Simulation summary

Calculations on KRb3Li4Te4 (space group P-1) with DFT-r2SCAN yield a unit cell volume of 768.1 Å³ and a number of formula units Z of 2. With WC, we obtain for Lu3SeP2 (space group Immm) a volume of the conventional unit cell (Z = 2) of 249.3 Å³. Calculations on inverse Heusler Fe2CoGa with DFT-r2SCAN yield a volume of the unit cell of 188.0 Å³ and a number of formula units Z of 4. With DFT-r2SCAN, we obtain for CaTiPd6 (space group P4/mmm) a cell volume V of 127.4 Å³ and a number of formula units Z of 1. Calculations on BiAuO2 (space group C2/c) with DFT-r2SCAN yield a cell volume of 323.0 Å³ and a number of atoms in the cell of 16. With PET-MAD-S 1.6 (machine-learned potential), we obtain for Zn3Ge (space group Immm) a cell volume of 129.5 Å³ and a number of atoms in the cell of 8. With SevenNet-0 (machine-learned potential), we obtain for In2SiO5 (space group Pnma) a unit cell volume (32 atoms) of 445.3 Å³. Calculations on ScPtCuTl (space group F-43m) with r²SCAN+SOC yield a volume of the unit cell (Z = 4) of 277.1 Å³. Calculations on LaSn2Ge2 (space group P-3m1) with r²SCAN+SOC yield a cell volume of 134.3 Å³, a number of atoms in the cell of 5 and a volume per atom of 26.86 Å³. With r²SCAN+rVV10, we obtain for LiBa2In3 (space group Cm) a conventional cell volume (12 atoms) of 385.8 Å³. With DFT-r2SCAN, we obtain for Bi7Ta3O18 (space group C2/m) a unit cell volume of 1634 Å³ and a number of atoms in the cell of 112. With r²SCAN+rVV10, we obtain for MgFeP8 (space group P-1) a cell volume of 164.1 Å³, a number of atoms in the cell of 10 and a volume per atom of 16.41 Å³. With WC, we obtain for KCdSb (space group P4/nmm) a cell volume V of 186.5 Å³ and a number of formula units Z of 2. Calculations on orthorhombic NaClO4 (space group Cmcm) with DFT-r2SCAN yield a conventional cell volume of 316.6 Å³ and a number of formula units Z of 4. With r²SCAN+rVV10, we obtain for Fr2KGdCl6 (space group Fm-3m) a volume of the unit cell (40 atoms) of 1392 Å³ and a volume per atom of 34.80 Å³. Calculations on TaAu (space group P4/mmm) with BLYP yield a unit cell volume (2 atoms) of 37.18 Å³.